Calculated properties

Crystal & Space group & experimental value & Theory & Magnetization due to electron spin [T] \\
\hline
cubic intermetallic CoRh2Zn & Fm-3m & - & r2SCAN + SOC & 0.85 \\
orthorhombic intermetallic ZrFe5Ga7 & Imm2 & - & r2SCAN + SOC & 0.72 \\
tetragonal intermetallic MnFeGa & I4mm & - & r2SCAN + SOC & 1.73 \\
tetragonal yttrium manganese cobalt silicide (Y2MnCoSi2) & P-4m2 & - & r2SCAN + SOC & 0.27 \\
ZrCo2Cu & P4/mmm & - & r2SCAN + SOC & 0.19 \\
tetragonal intermetallic Sc2MnNi9 & P4/mmm & - & r2SCAN + SOC & 0.54 \\
tetragonal intermetallic Nb3CrMn2 & P4/mmm & - & r2SCAN + SOC & 0.10 \\
rhombohedral intermetallic Co2Ni3 & R-3m & Ni0.6Co0.4 (alloy, fcc, Fm-3m): saturation magnetisation 1.16 T & r2SCAN + SOC & 1.27 \\
rhombohedral zinc manganese fluoride (Zn2MnF6) & R3 & - & r2SCAN + SOC & 0.50 \\
orthorhombic intermetallic CoPd6Zn5 & Immm & - & r2SCAN + SOC & 0.16 \\
hexagonal intermetallic Hf2CoAl3 & P63/mmc & - & r2SCAN + SOC & 0.20 \\
tetragonal intermetallic FeRh3Al4 & P4/mmm & - & r2SCAN + SOC & 0.06 \\
cubic zirconium iron boride (Zr3Fe20B6) & Fm-3m & - & r2SCAN + SOC & 1.62 \\
tetragonal intermetallic Ni15Al4Sn & P4/mmm & - & r2SCAN + SOC & 0.20 \\
cubic intermetallic CrMn2Fe & Fm-3m & - & r2SCAN + SOC & 0.93 \\
tetragonal francium sodium nickel fluoride (Fr2NaNiF6) & I4/mmm & - & r2SCAN + SOC & 0.07 \\